According to r2SCAN+SOC, In2VTi (P4/mmm) has a magneto-crystalline anisotropy energy density K_MCA of 0.28 MJ/m³ and a magnetic anisotropy ΔE of 0.13 meV per magnetic atom.

At the r2SCAN+SOC level, YNi4Pt8 (I4/mmm) shows a magneto-crystalline anisotropy energy density K_MCA of -2.06 MJ/m³, a magnetic anisotropy ΔE of -0.62 meV per magnetic atom and a μ₀M_spin of 0.34 T.

According to r2SCAN+SOC, FeSn2 (Fddd) has a magneto-crystalline anisotropy energy density K_MCA of 0.20 MJ/m³, a magnetic anisotropy ΔE of 0.073 meV per magnetic atom, a μ₀H_K of 1.1 T, a magnetic hardness parameter of 1.08, a BH_max limit of 42 kJ/m³ and a μ₀M_spin of 0.46 T.

According to r2SCAN+SOC, RuFe5V6 (Immm) has a magneto-crystalline anisotropy energy density K_MCA of 0.030 MJ/m³, a magnetic anisotropy ΔE of 0.0026 meV per magnetic atom and a μ₀M_spin of 0.37 T.

According to r2SCAN+SOC, Pd4WTi5 (P4/mmm) has a magneto-crystalline anisotropy energy density K_MCA of -0.33 MJ/m³, a magnetic anisotropy ΔE of -0.11 meV per magnetic atom and a μ₀M_spin of 0.10 T.

At the r2SCAN+SOC level, MnMo2B2 (Immm) shows a magneto-crystalline anisotropy energy density K_MCA of 0.13 MJ/m³, a magnetic anisotropy ΔE of 0.044 meV per magnetic atom, a magnetic hardness parameter of 0.83, a BH_max limit of 48 kJ/m³ and a μ₀M_spin of 0.49 T.

According to r2SCAN+SOC, GaZn2Mn (P4/mmm) has a magneto-crystalline anisotropy energy density K_MCA of 0.071 MJ/m³, a magnetic anisotropy ΔE of 0.025 meV per magnetic atom, a μ₀H_K of 0.27 T, a magnetic hardness parameter of 0.46, a BH_max limit of 82 kJ/m³ and a μ₀M_spin of 0.65 T.

At the r2SCAN+SOC level, InMnLaSe3 (Cmcm) shows a magneto-crystalline anisotropy energy density K_MCA of 0.093 MJ/m³ and a magnetic anisotropy ΔE of 0.10 meV per magnetic atom.